1. rhombohedral Be in R-3m, spin-orbit: if heavy: r2SCAN logarithmic mean energy of the phonons that couple 60.1 meV, product of λ and the phonons' mean square energy in r2SCAN, with any correction for spin-orbit coupling 640 meV²